## orthorhombic LaAuSe₂ in Pnnm, -3% biaxial strain parallel to (010)
optB88-vdW results
volume per atom: 28 Å³ per atom

## orthorhombic WCoB in Pnma
DFT (r2SCAN) results
Fermi-level DOS projected onto W 5d orbitals (per eV per W atom): 0.21
Fermi-level DOS projected onto Co 3d orbitals (per eV per Co atom): 0.33
Fermi-level DOS projected onto B 2p orbitals (per eV per B atom): 0.033

## hexagonal Mg₃In in P6₃/mmc
DFT (r2SCAN) results
C11: 71.1 GPa
C12: 32.8 GPa
C13: 33.2 GPa
C33: 59.8 GPa
C44: 9.6 GPa

## tetragonal RhIn₅ in I4/mcm
DFT (r2SCAN) results
width of the energy range where the principal components of Re ε differ in sign: 0.00 eV
avg. Im ε_inter for λ from 800 to 2500 nm: 39

## YIn2PuSe4 in P2/m
r2SCAN+rVV10 shifted to the HSE06 gap results
computed onset energy in excess of the band gap E_g: 0.29 eV
direct absorption onset at α = 10 μm⁻¹: 1.80 eV
α at 589 nm (direct transitions only): 6.6 per μm
limiting efficiency of a 0.5-micrometre-thick solar cell based on the direct absorption spectrum: 24.9 %

## NiCu3Ag2 in P-3m1
PET-OMat-S (machine-learned potential) results
enthalpy of formation: 0.1 eV/atom

## BaRuTeO6 in P312, at 300 K
DFT (r2SCAN) results
phonon frequency below which 50% of the heat is carried for a grain size of 100 nm: 69 1/cm
phonon frequency below which 90% of the heat is carried for a grain size of 100 nm: 231 1/cm

## NbGa₃(001)/cubic GeTe(100) interface
r2SCAN+rVV10 results
shortest distance across the interface: 2.66 Å
interface dipole: -0.0461 eV

## rutile GeO₂, germanium-vacancy-assisted migration of germanium-site indium, net charge -5
hybrid DFT (HSE06) results
remark: The guest and the vacancy have formal charges of one sign, so they may repel, and be kept together only by the definition
[1 1̄ 0] migration barrier: 2.77 eV
max. E_TS over solute jumps: 2.07 eV

## TiTaCr2C4 in R-3m
DFT (PBEsol) results
volume per atom: 9 Å³ per atom

## NaPdH2 in P4/mmm
DFT (r2SCAN) results
luminous transmittance T_lum for a 10 nm thin film: 52 %
width of the energy range where the principal components of Re ε differ in sign: 0.00 eV
avg. Im ε_inter for λ from 800 to 2500 nm: 1.7

## monoclinic Fr₂Cr₃Se₆ in C2/m
r2SCAN+rVV10 results
Cr-projected spin moment magnitude from a calculation with spin-orbit coupling: 2.91 Bohr magnetons
Se-projected spin moment magnitude from a calculation with spin-orbit coupling: 0.17 Bohr magnetons
net μ_spin (SOC): 8.17 μB per formula unit

## rhombohedral LaPdCuZn in R3m, -2.4% biaxial strain parallel to (112̄0)
hybrid DFT (HSE06) results
min. optical phonon freq. at Γ (imag. as negative): 81.59 1/cm

## LiFe(HPO3)2 in I-42d
r2SCAN+U results
C11: 129 GPa
C12: 27.6 GPa
C13: 20.6 GPa
C33: 79.4 GPa
C44: 29.8 GPa
C66: 10.8 GPa

## rhombohedral BiSbTe₂S in R3m
r2SCAN+rVV10 results
volumetric mass density: 6.63 g cm⁻³
energy relative to competing phases: 5 meV per atom
atomisation energy per atom: 2.95 eV/atom

## tetragonal GdZnSn₂ (101) surface in P4/nmm, thickness t = 11.9 Å
DFT (r2SCAN) results
density of states N(E) averaged over approximately E_F ± 0.2 eV: 0.501 states/eV per atom
spin polarisation of the electronic states near the Fermi level: 2.65 %
largest on-site spin moment: 6.882 Bohr magnetons

## La4InBiN in Cmcm
r2SCAN+rVV10 results
Fermi-level DOS projected onto N 2p orbitals (per eV per N atom): 0.072

## monoclinic Al₂Te₅ in C2/m, 2D form, 3-layer slab
HSE06+D3 results
energy of cleavage: 0.2 J m⁻²

## trigonal Ba₃ZnNb₂O₉ in P3̄m1
HSE06, on the structure from r2SCAN, of the electrons alone, at long wavelengths results
n_HSE06: 2.109
HSE06 birefringence: 0.022

## KUSbO6 in Ima2
DFT (r2SCAN) results
computed E_g^dir: 2.06 eV
computed band gap including spin-orbit coupling: 1.74 eV

## rhombohedral KLu(SeO₄)₂ in R3̄
DFT (r2SCAN) results
zz component of the K electric-field-gradient tensor in its principal axis system: 1.39 ×10²¹ V/m²
η_Q(K): 0.00
magnitude of the K quadrupole coupling constant: 2.02 MHz
highest nuclear quadrupole resonance frequency of potassium: 1.01 MHz
zz component of the Lu electric-field-gradient tensor in its principal axis system: -4.33 ×10²¹ V/m²
η_Q(Lu): 0.00

## Sc7GaS5 in Cmcm
DFT (r2SCAN) results
C44: 47.4 GPa
C55: 54.0 GPa
C66: 86.3 GPa

## tetragonal Nb₂Rh in I4/mcm
hybrid DFT (HSE06) results
remark: doubtful: it includes the strain energy of another functional's geometry
enthalpy of formation: -0.4 eV/atom

## monoclinic Ta₅Mo₂ in C2/m
DFT (r2SCAN) results
zz component of the Mo electric-field-gradient tensor in its principal axis system: -1.41 ×10²¹ V/m²
η_Q(Mo): 0.99
magnitude of the Mo quadrupole coupling constant: 0.752 MHz
highest nuclear quadrupole resonance frequency of molybdenum: 0.199 MHz